According to LDA, Mg₂SSe (R3̄m, no. 166) has a conventional cell volume (hexagonal axes) of 218.2 Å³ and a number of formula units Z of 3.

According to PBEsol, CaLa₂Se₃ (P3̄m1, no. 164) has a conventional cell volume (6 atoms) of 159.8 Å³.

At the PBEsol level, rock-salt ScN (Fm3̄m, no. 225) shows a volume of the conventional unit cell (8 atoms) of 89.44 Å³.

At the r²SCAN+U+rVV10 level, VSiF₇ (P3̄, no. 147) shows a unit cell volume (18 atoms) of 263.7 Å³.

According to PET-OMAD-S (machine-learned potential), SrLaRu₂Ge₂ (P4mm, no. 99) has a unit-cell volume (6 atoms) of 131.4 Å³.

At the r²SCAN+rVV10 level, YMg2Sb2 (P-3m1) shows a unit cell volume of 134.0 Å³, a number of atoms in the cell of 5 and a volume per atom of 26.80 Å³.

At the WC level, Hf₂VAu (P4/mmm, no. 123) shows a cell volume of 72.54 Å³, a number of atoms in the cell of 4 and a volume per atom of 18.13 Å³.

At the LDA level, KRbAl2Te4 (P2/m) shows a cell volume of 267.1 Å³ and a number of formula units Z of 1.

At the r²SCAN+SOC level, Zr₂VC₃ (P4/mmm, no. 123) shows a cell volume (12 atoms) of 141.5 Å³.

According to MACE-MPA-0 (machine-learned potential), Ti2PtNiSi2 (P21/m) has a unit-cell volume of 170.0 Å³, a number of atoms in the cell of 12 and a volume per atom of 14.17 Å³.

According to PBEsol, Sc₃Cu₂Zn (P4/mmm, no. 123) has a volume of the unit cell of 102.1 Å³, a number of formula units Z of 1 and a volume per atom of 17.01 Å³.

At the r2SCAN level, Y₇FeAl₂₄O₄₈ (C2, no. 5) shows a unit cell volume (Z = 2) of 1694 Å³.